Computed values

When Ti3Al2O (P4132) is calculated with r²SCAN, the unscreened plasma energy of free electrons is 1.62 eV, the lowest plasmon is 16.29 eV, the sunlight absorbed by an opaque piece is 45 %, the daylight through a 10 nm film is 23 % and the mean interband ε2 from 800 to 2500 nm is 37.
We ran r²SCAN on Pd3CuAg (P-1) and found that its states at the Fermi level is 0.87 per eV per atom.
We ran r2SCAN shifted to the HSE06 gap on RhAsS (Pca21) and found that its refractive index at 589 nm (along a) is 4.65, its refractive index at 589 nm (along b) is 4.61 and its refractive index at 589 nm (along c) is 4.62.
We ran r²SCAN on BaCo2Si2 (I4/mmm) and found that its nearest neighbours (Co–Si) is 2.23 Å and its nearest neighbours (Ba–Si) is 3.40 Å.
When Cu4HfTe4 (I-42m) is calculated with HSE06, the theoretical band gap is 2.02 eV.
We ran r²SCAN on La6RhIr2N (R3) and found that its field gradient Vzz (Rh) is -3.81 ×10²¹ V/m², its field gradient's asymmetry (Rh) is 0.00, its field gradient Vzz (N) is -0.08 ×10²¹ V/m², its field gradient's asymmetry (N) is 0.00, its quadrupole coupling size (N) is 0.039 MHz and its highest NQR line (N) is 0.029 MHz.
We ran r2SCAN+rVV10 on the stannite silver zinc tin sulfide (001)/rhombohedral yttrium iodide (0001) interface and found that its work of separation is 0.286 J/m², its shortest distance across is 2.99 Å and its interface dipole is 0.625 eV.
When RhPd2Ag (R-3m) is calculated with r²SCAN, the reflectance (450 nm) is 62 %, the reflectance (550 nm) is 68 %, the reflectance (633 nm) is 69 % and the reflectance (650 nm) is 70 %.